Calculated properties

rhombohedral CaNbN2 in R-3m, no. 166, double counting: following, bands: r2scan, kelvin: 600, wavelength: 633 by r²SCAN+DMFT at 600 K with no U on the anions → paramagnetic gap from the DMFT optics calculation 0.0 eV, DMFT-calculated reflectivity R at λ = 633 nm 21 %, α_DMFT(λ = 633 nm) 13.6 per μm, DMFT optical spectral weight below 0.5 eV relative to band theory 94 %, solar absorptance α_s of the smooth metallic surface (DMFT) 56 %, daylight transmittance at a film thickness of 10 nm from dynamical mean-field theory 56 %